Calculated properties

Within DFT-r2SCAN, BiAgSr (F$\bar{4}$3m) is found to have a conventional cell volume of 366.7 Å³ and a number of formula units Z of 4. Within r2SCAN+rVV10, cesium triiodide (CsI$_{3}$) (R$\bar{3}$m) is found to have a conventional cell volume (hexagonal axes) of 546.4 Å³ and a number of atoms in the cell of 12. L21 AlTaNi$_{2}$ was studied in PBE+D3, where its conventional cell volume (16 atoms) equals 207.8 Å³. ZnMg$_{4}$S$_{4}$Se (Cm) was studied in DFT-r2SCAN, where its conventional cell volume equals 452.6 Å³ and its number of atoms in the cell equals 20. Within BEEF-vdW, Ir$_{6}$AgPt (P4/mmm) is found to have a conventional cell volume (Z = 1) of 121.3 Å³. Ca$_{3}$NSb (Pm$\bar{3}$m) was studied in r2SCAN+rVV10, where its conventional cell volume (5 atoms) equals 113.6 Å³. Within HSE06+D3, Sr2CaBr6 (C2/m) is found to have a conventional cell volume of 623.4 Å³ and a number of atoms in the cell of 18. Within r2SCANh, Be$_{2}$CdMgTe$_{4}$ (P3m1) is found to have a conventional cell volume of 225.1 Å³ and a number of atoms in the cell of 8. NiPtMo (Imm2) was studied in PET-OMat-S (machine-learned potential), where its conventional cell volume (6 atoms) equals 83.48 Å³. Within PBE0, barium gadolinium niobate double perovskite (I4/m) is found to have a conventional cell volume of 305.4 Å³ and a number of atoms in the cell of 20. SnCd$_{2}$S$_{2}$Se (P3m1) was studied in DFT-r2SCAN, where its conventional cell volume (6 atoms) equals 135.4 Å³. La2PNSe4 (P21) was studied in r2SCAN+rVV10, where its conventional cell volume equals 1875 Å³ and its number of formula units Z equals 10. TaNbP2 (C2) was studied in PET-MAD-S 1.6+D3(BJ) (machine-learned potential), where its conventional cell volume (24 atoms) equals 373.7 Å³. Within DFT-r2SCAN, FeFrF$_{6}$ (R$\bar{3}$m) is found to have a conventional cell volume (hexagonal axes, Z = 3) of 434.3 Å³ and a volume per atom of 18.10 Å³. KLuTe2 (P63/mmc) was studied in BEEF-vdW, where its conventional cell volume (Z = 2) equals 287.4 Å³. Cu6AlGe (P4/mmm) was studied in DFT-r2SCAN, where its conventional cell volume (Z = 1) equals 97.75 Å³. Within DFT-PBEsol, Ta2MnPd9 (P4/mmm) is found to have a conventional cell volume (Z = 1) of 177.8 Å³ and a volume per atom of 14.81 Å³. Within PET-OMat-S (machine-learned potential), Ga$_{2}$CoMgCa (P4/mmm) is found to have a conventional cell volume of 101.7 Å³ and a number of atoms in the cell of 5. Within PET-OMat-S (machine-learned potential), NbTi$_{3}$C$_{2}$N$_{2}$ (R3m) is found to have a conventional cell volume (hexagonal axes, Z = 3) of 246.5 Å³. Al$_{5}$Ga$_{3}$Fe$_{2}$ (P4/mmm) was studied in DFT-r2SCAN, where its conventional cell volume equals 158.4 Å³, its number of formula units Z equals 1 and its volume per atom equals 15.84 Å³. Ir$_{3}$Zr$_{2}$Mg (P4/mmm) was studied in DFT-PBEsol, where its conventional cell volume (Z = 1) equals 100.2 Å³ and its volume per atom equals 16.69 Å³. Sc2Al3BN6 (Cm) was studied in DFT-PBEsol, where its conventional cell volume (24 atoms) equals 256.7 Å³. Within DFT-PBEsol, SnLa$_{2}$MgO$_{6}$ (R$\bar{3}$) is found to have a conventional cell volume (hexagonal axes, 30 atoms) of 382.9 Å³. In2Ga2N3As (Pmm2) was studied in HSE03, where its conventional cell volume (Z = 1) equals 127.0 Å³ and its volume per atom equals 15.88 Å³. Within DFT-PBEsol, Cu2Hf3Si4 (C2/m) is found to have a conventional cell volume of 271.9 Å³ and a number of formula units Z of 2. Within DFT-r2SCAN, AlPt$_{2}$Pa (P6$_{3}$/mmc) is found to have a conventional cell volume (8 atoms) of 151.3 Å³. Within DFT-r2SCAN, Mg$_{12}$O$_{11}$ (P4/mmm) is found to have a conventional cell volume of 225.4 Å³, a number of formula units Z of 1 and a volume per atom of 9.800 Å³. Within MACE-MPA-0 (machine-learned potential), Ga$_{2}$Fe$_{3}$V$_{3}$C$_{2}$ (P$\bar{4}$m2) is found to have a conventional cell volume of 115.3 Å³, a number of atoms in the cell of 10 and a volume per atom of 11.53 Å³. MgSb2SiTe6 (P-3) was studied in r2SCAN+rVV10, where its conventional cell volume equals 1844 Å³ and its number of formula units Z equals 6. Within HSE12s, spinel nickel germanate is found to have a conventional cell volume of 551.2 Å³ and a number of atoms in the cell of 56. Within DFT-r2SCAN, CuAgCs$_{2}$BrCl$_{5}$ (Fmm2) is found to have a conventional cell volume of 1127 Å³ and a number of atoms in the cell of 40. Within MACE-MPA-0 (machine-learned potential), Al$_{4}$P$_{2}$BiSb (Pmm2) is found to have a conventional cell volume of 203.5 Å³ and a number of atoms in the cell of 8.